Calculated properties

Calculations on a (20-1)-oriented surface of Y3PdGe3 (C2/m, #12) with r2SCAN (remark: on (20−1), next to Pd and Y) yield an energy barrier for H2 dissociation from the molecularly adsorbed state (r²SCAN) of 0.51 eV, a r2SCAN activation energy for H2 dissociation from the gas phase of 0.298 eV, an energy of dissociatively adsorbed H2 with adjacent fragments, using the r²SCAN functional of 0.27 eV and a H2 dissociation TS energy (r2SCAN) of 0.30 eV.
Calculations on a (110)-oriented surface of Zn2As2O7 (zinc pyroarsenate) (C2/m, #12) with r2SCAN (remark: on (110), next to O and Zn) yield an energy barrier for H2 dissociation from the molecularly adsorbed state (r²SCAN) of 0.85 eV, a r2SCAN activation energy for H2 dissociation from the gas phase of 0.729 eV, an energy of dissociatively adsorbed H2 with adjacent fragments, using the r²SCAN functional of 0.54 eV and a H2 dissociation TS energy (r2SCAN) of 0.73 eV.